Computed values

With HSE06 + SOC, we obtain for ordered Bi₂Te₁.₅Se₁.₅ [R3m] a largest eigenvalue of the hole effective mass tensor of 1.0 m_0, a hole DOS effective mass of 0.99 m_0 and an effective density of states in the valence band at 300 K of 2.5e+19 cm⁻³.